According to GGA-PBEsol, KMgSbBr6 in P312 has a unit cell volume (Z = 1) of 308.3 Å³ and a volume per atom of 34.26 Å³.
At the GGA-PBE level, RbRu2Ge2 in Fddd shows a unit cell volume (Z = 8) of 891.4 Å³.
According to PET-OMAD-S (machine-learned potential), LiLaCdSb2 in Pmmm has a unit-cell volume of 127.1 Å³ and a number of formula units Z of 1.
At the GGA-PBE level, BaF2 in P21/m shows a cell volume of 349.2 Å³ and a number of atoms in the cell of 18.
According to r²SCAN, Y3Pd12Al in P4/mmm has a cell volume of 264.3 Å³ and a number of formula units Z of 1.
At the r²SCAN level, Hf2SnN MAX phase in P63/mmc shows a cell volume V (8 atoms) of 133.0 Å³.
At the GGA-PBEsol level, K2LaYTe4 in P2/m shows a volume of the unit cell of 287.8 Å³ and a number of formula units Z of 1.
At the SevenNet-l3i5 (machine-learned potential) level, Ce2ZrO6 in P-3m1 shows a unit cell volume (Z = 1) of 115.6 Å³.